| formula | space group | functional | result |
|---|---|---|---|
| Bi2O10Se3 | C2/c | HSE | ion-clamped dielectric constant 3.82; refractive index (RI) 1.96; birefringence magnitude 0.172; normal-incidence reflectance below the band gap 0.104; electronic contribution to the polarizability 26.1 Å³ per formula unit |
| B2BaO6Zr | R-3c | r²SCAN | ion-clamped dielectric constant 3.27; ionic dielectric constant 9.23; refractive index (RI) 1.81; birefringence magnitude 0.142; normal-incidence reflectance below the band gap 0.083; electronic contribution to the polarizability 13.5 Å³ per formula unit |